Simulation summary

Q: What does DFT-r2SCAN give for orthorhombic PdPt$_{6}$Rh$_{5}$ [Immm, #71]?
A: The magnetisation is 0.41 T and the spin polarisation at Fermi level is 22 %.

Q: What does r²SCAN+U give for Ba3Sc2NpO9 [P-3m1]?
A: The magnetisation is 0.052 T.